Calculated properties

## rock salt MnN
r²SCAN results
mean on site force constant (Mn): 184 N/m
mean on site force constant (N): 146 N/m

## Ca3AsBr3 [No. 221]
r2SCAN+rVV10 results
mean on site force constant (Ca): 75 N/m
mean on site force constant (As): 102 N/m
mean on site force constant (Br): 50 N/m

## CuFeP2O7 [P1]
r2SCAN+U results
mean on site force constant (Cu): 117 N/m
mean on site force constant (Fe): 192 N/m
mean on site force constant (P): 948 N/m
mean on site force constant (O): 346 N/m

## La2HfO5 [No. 63]
r²SCAN results
mean on site force constant (La): 229 N/m
mean on site force constant (Hf): 330 N/m
mean on site force constant (O): 157 N/m

## Hf5Ge4 [Pnma]
r²SCAN results
mean on site force constant (Hf): 179 N/m
mean on site force constant (Ge): 166 N/m

## SrGa2As2O7 [R32]
r²SCAN results
mean on site force constant (Sr): 88 N/m
mean on site force constant (Ga): 392 N/m
mean on site force constant (As): 412 N/m
mean on site force constant (O): 244 N/m

## olivine-type LiMnAsO4
r2SCAN+U results
mean on site force constant (Li): 40 N/m
mean on site force constant (Mn): 138 N/m
mean on site force constant (As): 793 N/m
mean on site force constant (O): 248 N/m

## Cs2CeCl6 [No. 164]
r2SCAN+rVV10 results
mean on site force constant (Cs): 23 N/m
mean on site force constant (Ce): 235 N/m
mean on site force constant (Cl): 55 N/m

## VSn2 [No. 70]
r²SCAN results
mean on site force constant (V): 137 N/m
mean on site force constant (Sn): 89 N/m

## SrSb2O6 [P63/mcm]
r²SCAN results
mean on site force constant (Sr): 100 N/m
mean on site force constant (Sb): 609 N/m
mean on site force constant (O): 236 N/m

## CuV(PO4)2 [P21/m]
r²SCAN results
mean on site force constant (Cu): 207 N/m
mean on site force constant (V): 396 N/m
mean on site force constant (P): 937 N/m
mean on site force constant (O): 345 N/m

## MnTaO4 [C2/m]
r2SCAN+U results
mean on site force constant (Mn): 297 N/m
mean on site force constant (Ta): 576 N/m
mean on site force constant (O): 238 N/m

## Be2SnGeP4 [I-4]
r²SCAN results
mean on site force constant (Be): 136 N/m
mean on site force constant (Sn): 215 N/m
mean on site force constant (Ge): 216 N/m
mean on site force constant (P): 196 N/m

## Ba2ZnSbP [No. 11]
r2SCAN+rVV10 results
mean on site force constant (Ba): 61 N/m
mean on site force constant (Zn): 90 N/m
mean on site force constant (Sb): 70 N/m
mean on site force constant (P): 108 N/m

## GdVO3 [Pnma]
r2SCAN+U results
mean on site force constant (Gd): 208 N/m
mean on site force constant (V): 322 N/m
mean on site force constant (O): 188 N/m

## Cu2ZnSnSeS3 [No. 1]
r²SCAN results
mean on site force constant (Cu): 61 N/m
mean on site force constant (Zn): 101 N/m
mean on site force constant (Sn): 197 N/m
mean on site force constant (Se): 137 N/m
mean on site force constant (S): 144 N/m